Crystal, Space group, System, expt., Theory, Remark, Result
L12 TaCo3, Pm-3m, "substitutional W impurity at the Ta site, 25% W doping", -, PBEsol, -, "near-Fermi-level density of states (DOS, window half-width ≈ 0.4 eV) 0.972 states/eV per atom"
Mg3B14C6N8, P-3, -, -, r2SCAN, -, volume per atom 9.5 A^3/atom
V4InC2S, P-6m2, -, -, r2SCAN, -, average net Bader charge per V atom 1.32 e; average net Bader charge per In atom -0.50 e; average net Bader charge per C atom -1.81 e; average net Bader charge per S atom -1.16 e
"I-42d CdSnAs2(100) on F-43m CuI(100), fit 2", -, -, -, r²SCAN+rVV10, -, interfacial separation energy per unit area 0.83 J m⁻²; minimum atom–atom separation across the interface 2.31 Å; potential energy step across the interfacial dipole layer -0.58 eV
Ba2CuBr6, P2_1/c, -, -, r²SCAN+rVV10, -, calculated energy gap 0.87 eV
Sc3Cu2Ga4, C2/m, -, -, r2SCAN, -, "absorption cross section per particle volume (C_abs/V) for a small sphere immersed in water, 400 to 700 nm 17 μm²/μm³; absorption cross section per particle volume (C_abs/V) for a small sphere immersed in water, 700 to 1350 nm 5.2 μm²/μm³"
Gd3(BO3)2F3, C2/c, -, -, r2SCAN, -, minimum B–O interatomic distance 1.37 Å; minimum Gd–F interatomic distance 2.28 Å
cubic tantalum(IV) carbide, -, "biaxial ε_∥ = +0.8%, (001) plane", -, PBEsol, -, lowest optical phonon frequency at Γ (imaginary shown as negative) 534.7 cm^-1
Hf2VFe5B2, P4/mbm, -, -, r2SCAN, -, single-crystal elastic constant C11 454 GPa; single-crystal elastic constant C12 174 GPa; single-crystal elastic constant C13 123 GPa; single-crystal elastic constant C44 155 GPa
MoCrNi2, P4/mmm, -, -, r2SCAN, -, site-averaged Cr spin moment (incl. induced contributions) 1.61 μB
Cs2TlCuF6, I4/mmm, -, -, r²SCAN+U, -, average net Bader charge per Cs atom 0.92 e; average net Bader charge per Tl atom 1.35 e; average net Bader charge per Cu atom 1.41 e; average net Bader charge per F atom -0.76 e
YInS2, R3m, -, -, r²SCAN+rVV10 and r²SCAN, -, frequency ω of the strongest infrared-active mode 192 cm^-1; intensity of the strongest IR band 1183 km/mol; total IR intensity 2523 km/mol; maximum polar LO phonon wavenumber 312 cm^-1
rhodium(III) fluoride, Pnma, -, -, r²SCAN shifted to the HSE06 gap, -, refractive index along the a axis at 589 nm 2.21; refractive index along the b axis at 589 nm 2.18; refractive index n in the crystallographic c direction at λ = 589 nm 2.16
La3Ru2Ge4, C2/m, -, -, r2SCAN, -, real part of the dielectric constant at a wavelength of 633 nm 3.6; imaginary part of the relative permittivity at 633 nm 15
Rb2HfSe3, Cmcm, -, -, r²SCAN+rVV10 shifted to the HSE06 gap, -, RI (long-wavelength limit) 2.18; high-frequency dielectric constant 4.77; refractive index n (λ = 589 nm) 2.42; zero-frequency electronic birefringence Δn(0) 0.198; optical birefringence at 589 nm 0.510; direct-transition absorption onset at α = 1 × 10⁴ cm⁻¹ 2.31 eV
ZrIn2Ga, P4/mmm, -, -, TPSS, -, "near-Fermi-level density of states (DOS, window half-width ≈ 0.2 eV) 0.397 states/eV per atom; avg. Fermi velocity v_F 6.488 10⁵ m/s"
Y3LuCo4C4, I-42m, -, -, BEEF-vdW, -, E_f -0.35 eV atom⁻¹
BaAgZnAl2, Imm2, -, -, r2SCAN, -, volume per atom 23.3 A^3/atom
Y2Pt2In, Immm, -, -, r²SCAN+D3(BJ), -, calculated energy gap 0.00 eV
Y3Ru2Ge, P4/mmm, -, -, r2SCAN, -, bulk modulus 104 GPa
monoclinic K3Co(CN)6, -, -, density 1.9 g/cm³, r2SCAN, -, G 6.0 GPa; Young's modulus 16.3 GPa; negative ratio of transverse to axial strain 0.36; mass per unit volume 1.92 g cm⁻³; incompressibility K 19.1 GPa; elastic anisotropy index Aᵁ 2.8
CuCoGeS4, Imma, -, -, r2SCAN, without LO-TO splitting, highest Γ-point phonon frequency 417 cm^-1
CrCo2, Cmcm, "+2% (001) biaxial strain, out-of-plane dimension fixed", -, PBEsol, -, "near-Fermi-level density of states (DOS, window half-width ≈ 0.2 eV) 1.166 states/eV per atom; E_strained − E_unstrained 17.03 meV per atom; mean in-plane stress (negative in compression) 12.55 GPa"
C6H5ClN2, P-1, -, -, LDA, doubtful, hole conductivity effective mass (directional harmonic mean) 3.146 mₑ